First-principles data

Q: What does r2SCAN+rVV10 give for Al2MgSe3Te [P1, triclinic]?
A: The convex hull distance ΔE_hull is 11 meV atom⁻¹, the cohesive energy E_c is 3.87 eV atom⁻¹, the mass per unit volume is 3.90 g/cm3 and the formation energy with SOC is -1.020 eV atom⁻¹.